DFT results

We ran r2SCAN on Gd2Co3B6 (space group Cmmm) and found that its cell volume V is 232.8 Å³ and its number of atoms in the cell is 22. We ran HSE06+D3 on A15 Mo3Ga and found that its unit cell volume is 114.2 Å³, its number of formula units Z is 2 and its volume per atom is 14.28 Å³. We ran r2SCAN on RhAsP (space group P21) and found that its conventional cell volume (12 atoms) is 195.2 Å³ and its volume per atom is 16.26 Å³. When corundum-type Ga2O3 is calculated with PBEsol, the conventional cell volume (hexagonal axes) is 292.1 Å³, the number of formula units Z is 6 and the volume per atom is 9.736 Å³. We ran rVV10 on C36H30S6 (space group P-1) and found that its unit-cell volume (Z = 1) is 756.1 Å³ and its volume per atom is 10.50 Å³. When CaRu2Ga5 (space group C2/m) is calculated with HSE06, the cell volume V (Z = 2) is 277.4 Å³ and the volume per atom is 17.34 Å³. We ran OFR2 on NiAuBi2 (space group P-3m1) and found that its unit cell volume is 87.86 Å³ and its number of atoms in the cell is 4. We ran PET-OMAD-S (machine-learned potential) on ScHfSnN (space group P-3m1) and found that its unit cell volume (8 atoms) is 130.9 Å³. When HfTi2Nb2N5 (space group R3m) is calculated with MACE-MPA-0 (machine-learned potential), the unit cell volume (hexagonal axes) is 316.5 Å³ and the number of atoms in the cell is 30. When ordered HfGe0.5Si0.5O4 (space group I-4) is calculated with PBEsol, the conventional cell volume (24 atoms) is 237.6 Å³ and the volume per atom is 9.902 Å³. When MgGe3Br8 (space group R-3m) is calculated with r2SCAN+rVV10, the cell volume V (hexagonal axes, Z = 3) is 1033 Å³. When Rb2SrV2O7 (space group I4/mmm) is calculated with PBE+U, the volume of the conventional unit cell is 338.2 Å³, the number of atoms in the cell is 24 and the volume per atom is 14.09 Å³. When IrNiGe4 (space group P4/mmm) is calculated with PBEsol, the unit-cell volume (6 atoms) is 96.66 Å³ and the volume per atom is 16.11 Å³. When Sc2In3Al (space group Cmmm) is calculated with r2SCAN, the conventional cell volume is 256.4 Å³ and the number of formula units Z is 2. When ordered Ga1.5Al0.5NAs (space group Cm) is calculated with HSE06, the unit cell volume is 262.7 Å³ and the number of atoms in the cell is 16. We ran r2SCAN+D3(BJ)-ATM on C4H4O2 (space group P21) and found that its volume of the unit cell (20 atoms) is 197.2 Å³ and its volume per atom is 9.860 Å³.